First-principles data

## Pa1 Pu2 S6 Tl3 in C2/m, monoclinic
r²SCAN+rVV10 results
Pu 6d orbital occupancy per atom: 1.9
Pu 5f orbital occupancy per atom: 5.5
EF-referenced center of mass of the occupied Pu 5f partial DOS: -0.90 eV
S 3p orbital occupancy per atom: 4.5
EF-referenced center of mass of the occupied S 3p partial DOS: -3.93 eV

## Ba2 Mn1 S4 in Pnma, orthorhombic
r²SCAN+rVV10 results
Ba 5p orbital occupancy per atom: 6.0
EF-referenced center of mass of the occupied Ba 5p partial DOS: -12.83 eV
Mn 3d orbital occupancy per atom: 5.4
EF-referenced center of mass of the occupied Mn 3d partial DOS: -3.37 eV
S 3p orbital occupancy per atom: 5.0
EF-referenced center of mass of the occupied S 3p partial DOS: -2.74 eV

## Am3 O6 Sc1 in R3̄, rhombohedral
r2SCAN results
O 2p orbital occupancy per atom: 4.8
occupied O 2p band center relative to the valence band maximum: -4.12 eV

## C₈H₁₈Cl₂N₆O₄Pt in P1̄, triclinic
r²SCAN+rVV10 results
N 2p orbital occupancy per atom: 3.6
occupied N 2p band center relative to the valence band maximum: -5.68 eV
H 1s orbital occupancy per atom: 0.5
occupied H 1s band center relative to the valence band maximum: -6.63 eV
Cl 3p orbital occupancy per atom: 5.5
occupied Cl 3p band center relative to the valence band maximum: -2.59 eV

## Cu2 Zr1 in Cmcm, orthorhombic
r2SCAN results
Zr 4d orbital occupancy per atom: 3.4
EF-referenced center of mass of the occupied Zr 4d partial DOS: -2.45 eV
Cu 3d orbital occupancy per atom: 9.7
EF-referenced center of mass of the occupied Cu 3d partial DOS: -3.63 eV

## Cu2 La5 Sb1 in I4/mcm, tetragonal
r2SCAN results
Sb 5s orbital occupancy per atom: 1.5
EF-referenced center of mass of the occupied Sb 5s partial DOS: -9.39 eV
Sb 5p orbital occupancy per atom: 3.7
EF-referenced center of mass of the occupied Sb 5p partial DOS: -2.69 eV

## Y5Ni3 in P63/mcm
r2SCAN results
Y 4d orbital occupancy per atom: 2.1
EF-referenced center of mass of the occupied Y 4d partial DOS: -1.73 eV
Ni 3d orbital occupancy per atom: 8.9
EF-referenced center of mass of the occupied Ni 3d partial DOS: -1.92 eV

## Mn5ON4 in Immm
r2SCAN results
Mn 3d orbital occupancy per atom: 5.2
EF-referenced center of mass of the occupied Mn 3d partial DOS: -3.76 eV
O 2p orbital occupancy per atom: 5.2
EF-referenced center of mass of the occupied O 2p partial DOS: -5.89 eV
N 2p orbital occupancy per atom: 4.4
EF-referenced center of mass of the occupied N 2p partial DOS: -4.96 eV

## PbPdF5 in C2/c
r2SCAN results
F 2p orbital occupancy per atom: 5.6
occupied F 2p band center relative to the valence band maximum: -3.70 eV

## Zr2TiIr3 in Imma
r2SCAN results
Zr 4d orbital occupancy per atom: 3.1
EF-referenced center of mass of the occupied Zr 4d partial DOS: -2.86 eV
Ti 3d orbital occupancy per atom: 2.8
EF-referenced center of mass of the occupied Ti 3d partial DOS: -2.97 eV
Ir 5d orbital occupancy per atom: 7.9
EF-referenced center of mass of the occupied Ir 5d partial DOS: -3.35 eV

## La1 Li1 Tl2 in Fm3̄m, cubic
r2SCAN results
La 5d orbital occupancy per atom: 2.3
EF-referenced center of mass of the occupied La 5d partial DOS: -2.43 eV
La 4f orbital occupancy per atom: 0.2
EF-referenced center of mass of the occupied La 4f partial DOS: -0.99 eV
Tl 6s orbital occupancy per atom: 1.4
EF-referenced center of mass of the occupied Tl 6s partial DOS: -6.65 eV

## Mn1 P1 Pd4 Pt1 in P4/mmm, tetragonal
r2SCAN results
P 3p orbital occupancy per atom: 3.4
EF-referenced center of mass of the occupied P 3p partial DOS: -5.37 eV

## Ge4 La1 Rh2 Y1 in Immm, orthorhombic
r2SCAN results
La 5d orbital occupancy per atom: 2.0
EF-referenced center of mass of the occupied La 5d partial DOS: -2.35 eV
La 4f orbital occupancy per atom: 0.2
EF-referenced center of mass of the occupied La 4f partial DOS: -1.75 eV
Y 4d orbital occupancy per atom: 2.2
EF-referenced center of mass of the occupied Y 4d partial DOS: -2.82 eV

## Mg2Pd3Bi2 in R3m
r2SCAN results
Pd 4d orbital occupancy per atom: 9.5
EF-referenced center of mass of the occupied Pd 4d partial DOS: -3.18 eV
Bi 6s orbital occupancy per atom: 1.8
EF-referenced center of mass of the occupied Bi 6s partial DOS: -11.34 eV
Bi 6p orbital occupancy per atom: 3.8
EF-referenced center of mass of the occupied Bi 6p partial DOS: -3.51 eV

## Ti2Nb4Al3C3 in C2/c
r2SCAN results
Ti 3d orbital occupancy per atom: 2.8
EF-referenced center of mass of the occupied Ti 3d partial DOS: -2.38 eV
Nb 4d orbital occupancy per atom: 4.1
EF-referenced center of mass of the occupied Nb 4d partial DOS: -3.05 eV
Al 3p orbital occupancy per atom: 2.2
EF-referenced center of mass of the occupied Al 3p partial DOS: -2.82 eV

## ZrTiO4 in P1
r2SCAN results
Zr 4d orbital occupancy per atom: 1.7
occupied Zr 4d band center relative to the valence band maximum: -3.26 eV
Ti 3d orbital occupancy per atom: 1.9
occupied Ti 3d band center relative to the valence band maximum: -3.18 eV
O 2p orbital occupancy per atom: 4.9
occupied O 2p band center relative to the valence band maximum: -2.33 eV

## CrMnGaN in P-3m1
r2SCAN results
Ga 4p orbital occupancy per atom: 2.3
EF-referenced center of mass of the occupied Ga 4p partial DOS: -4.03 eV
N 2p orbital occupancy per atom: 4.2
EF-referenced center of mass of the occupied N 2p partial DOS: -5.86 eV

## C₅H₁₀Cl₂O₂ in Cc, monoclinic
r²SCAN+rVV10 results
Cl 3p orbital occupancy per atom: 5.2
occupied Cl 3p band center relative to the valence band maximum: -1.64 eV

## Sc2FePtC in P4/mmm
r2SCAN results
C 2p orbital occupancy per atom: 3.6
EF-referenced center of mass of the occupied C 2p partial DOS: -3.39 eV

## Al2 C1 S1 in P4̄m2, tetragonal
r2SCAN results
Al 3p orbital occupancy per atom: 1.5
C 2p orbital occupancy per atom: 3.9
occupied C 2p band center relative to the valence band maximum: -1.74 eV
S 3p orbital occupancy per atom: 4.7
occupied S 3p band center relative to the valence band maximum: -3.74 eV

## Ba1 Ge2 Ir1 Ni1 in I4̄m2, tetragonal
r2SCAN results
Ge 4s orbital occupancy per atom: 1.6
EF-referenced center of mass of the occupied Ge 4s partial DOS: -9.08 eV
Ge 4p orbital occupancy per atom: 3.2
EF-referenced center of mass of the occupied Ge 4p partial DOS: -3.45 eV

## La4N2Te3 in C2/m
r²SCAN+rVV10 results
Te 5s orbital occupancy per atom: 1.7
occupied Te 5s band center relative to the valence band maximum: -9.94 eV
Te 5p orbital occupancy per atom: 4.6
occupied Te 5p band center relative to the valence band maximum: -1.57 eV

## Pd1 S6 Ta2 in C2/m, monoclinic
r²SCAN+rVV10 results
Pd 4d orbital occupancy per atom: 8.8
EF-referenced center of mass of the occupied Pd 4d partial DOS: -3.53 eV
Ta 5d orbital occupancy per atom: 3.6
S 3p orbital occupancy per atom: 4.4
EF-referenced center of mass of the occupied S 3p partial DOS: -3.52 eV

## Bi4Te5Se in C2/m
r²SCAN+rVV10 results
Bi 6s orbital occupancy per atom: 1.9
EF-referenced center of mass of the occupied Bi 6s partial DOS: -10.85 eV
Bi 6p orbital occupancy per atom: 2.6
Te 5s orbital occupancy per atom: 1.9
EF-referenced center of mass of the occupied Te 5s partial DOS: -10.52 eV
Te 5p orbital occupancy per atom: 4.3